Calculated properties

formula  space group  theory  max. Gamma-point phonon frequency (incl. LO/TO splitting) [cm⁻¹]  static birefringence
Mn4O7  #2  r2SCAN, with HSE06's ε∞  818  0.564